Simulation summary

Calculations on W4Fe3 (space group P6/mmm) with r2SCAN yield a NN Fe–Fe separation of 2.38 Å and a NN W–W separation of 2.41 Å.
Calculations on the lead copper scandium sulfide PbCuScS3 (space group Cmcm, orthorhombic) with r2SCAN yield a minimum copper–sulfur bond distance d_min of 2.28 Å, a minimum scandium–sulfur bond distance d_min of 2.61 Å and a minimum lead–sulfur bond distance d_min of 2.98 Å.
With r2SCAN, we obtain for Zr4Bi2AsP (space group P-3m1, trigonal) a minimum zirconium–phosphorus bond distance d_min of 2.62 Å, a minimum zirconium–arsenic bond distance d_min of 2.68 Å and a minimum zirconium–bismuth bond distance d_min of 3.02 Å.
With r2SCAN+rVV10, we obtain for Sn3SeS3 (space group Cmcm, orthorhombic) a minimum tin–selenium bond distance d_min of 2.67 Å and a minimum tin–sulfur bond distance d_min of 2.69 Å.
Calculations on the gold antimonide Au3Sb (space group Pm-3m, cubic) with r2SCAN yield a NN Au–Au separation of 3.02 Å and a minimum gold–antimony bond distance d_min of 3.02 Å.
With r2SCAN, we obtain for Pd2Pt2SeS3 (space group P-4m2, tetragonal) a minimum platinum–sulfur bond distance d_min of 2.32 Å, a minimum palladium–sulfur bond distance d_min of 2.34 Å and a minimum palladium–selenium bond distance d_min of 2.43 Å.
With r2SCAN, we obtain for intermetallic La3MgCo (space group C2/m, monoclinic) a minimum lanthanum–cobalt bond distance d_min of 2.63 Å and a NN Mg–Mg separation of 2.97 Å.
With r2SCAN+rVV10, we obtain for AgSe6I2 (space group P-1, triclinic) a NN Se–Se separation of 2.36 Å, a minimum silver–selenium bond distance d_min of 2.62 Å and a minimum silver–iodine bond distance d_min of 2.85 Å.
With r2SCAN, we obtain for intermetallic SrLaZn2 (space group P4/mmm, tetragonal) a minimum lanthanum–zinc bond distance d_min of 3.21 Å and a minimum strontium–zinc bond distance d_min of 3.42 Å.
Calculations on the cesium magnesium beryllium sulfide Cs2MgBe2S4 (space group C2/m, monoclinic) with r2SCAN yield a minimum beryllium–sulfur bond distance d_min of 2.07 Å, a minimum magnesium–sulfur bond distance d_min of 2.57 Å and a minimum cesium–sulfur bond distance d_min of 3.44 Å.
Calculations on the potassium lithium copper fluoride K4LiCu3F12 (space group Im-3m, cubic) with r2SCAN yield a minimum copper–fluorine bond distance d_min of 1.89 Å, a minimum lithium–fluorine bond distance d_min of 2.10 Å and a minimum potassium–fluorine bond distance d_min of 2.82 Å.
Calculations on V2GeC (space group R3m, rhombohedral) with r2SCAN yield a minimum vanadium–carbon bond distance d_min of 2.03 Å and a minimum vanadium–germanium bond distance d_min of 2.60 Å.